Calculated properties

Formula, Symmetry, Theory, Result
CoNiAg14, Cmmm, PET-OMat-S (machine-learned potential), unit cell volume 543.3 Å³; number of formula units Z 2
HfTi2N3, Immm, r2SCAN, conventional cell volume (12 atoms) 123.4 Å³
Fe6WO12, P1, PBE+U, unit cell volume 203.1 Å³; number of atoms in the cell 19
Sr2Mo2O7, R3m, r2SCAN, conventional cell volume (hexagonal axes) 881.8 Å³; number of atoms in the cell 66; volume per atom 13.36 Å³
MnFeCo20Pt2, Amm2, SevenNet-0 (machine-learned potential), cell volume 547.3 Å³; number of atoms in the cell 48
bismuth tantalate, Pmn21, PBEsol, volume of the conventional unit cell (Z = 2) 167.4 Å³
ordered Al1.5Ga0.5YN3, P-6m2, MACE-MPA-0 (machine-learned potential), conventional cell volume (12 atoms) 156.3 Å³
PdNi2Ga, P4/mmm, BLYP, conventional cell volume (4 atoms) 54.20 Å³
Cu6BiPS8, F-43m, r2SCAN, unit-cell volume (Z = 4) 1202 Å³
AgIn4AlSe8, P2, r2SCAN+rVV10, conventional cell volume 384.7 Å³; number of atoms in the cell 14
Bi2O2S, Pnnm, HSE06, unit cell volume (10 atoms) 178.9 Å³
ordered Mg0.25Zn0.75O, R3m, MACE-MPA-0 (machine-learned potential), cell volume V (hexagonal axes) 296.9 Å³; number of atoms in the cell 24